DFT results

According to DFT (r2SCAN), B (space group P42/nnm, #134) has an unscreened plasma energy of the conduction electrons of 2.98 eV, a minimum unscreened plasma energy over polarizations of 2.39 eV, a fraction of incident sunlight absorbed by an opaque specimen of 53 %, a luminous transmittance of a 10 nm thick film of 71 %, an energy width ΔE of the hyperbolic window of 0.00 eV and an average interband ε₂ between 800 and 2500 nm of 21. At the DFT (r2SCAN) level, WCrFeAl (space group F-43m, #216) shows an unscreened plasma energy of the conduction electrons of 2.46 eV, an energy of the lowest plasmon mode of 22.33 eV, a fraction of incident sunlight absorbed by an opaque specimen of 44 %, a luminous transmittance of a 10 nm thick film of 14 % and an average interband ε₂ between 800 and 2500 nm of 32. According to DFT (r2SCAN), Ni2RhZn4 (space group I4/mmm, #139) has an unscreened plasma energy of the conduction electrons of 4.74 eV, a minimum unscreened plasma energy over polarizations of 3.98 eV, an energy of the lowest plasmon mode of 13.38 eV, a negative of the ratio of the real to the imaginary part of the permittivity at 633 nm of 0.52, a fraction of incident sunlight absorbed by an opaque specimen of 38 % and a luminous transmittance of a 10 nm thick film of 31 %. At the DFT (r2SCAN) level, Ag2TeS (space group C2, #5) shows an unscreened plasma energy of the conduction electrons of 4.18 eV, a minimum unscreened plasma energy over polarizations of 2.58 eV, an energy of the lowest plasmon mode of 14.98 eV, a negative of the ratio of the real to the imaginary part of the permittivity at 633 nm of 0.20, a fraction of incident sunlight absorbed by an opaque specimen of 46 % and a luminous transmittance of a 10 nm thick film of 43 %.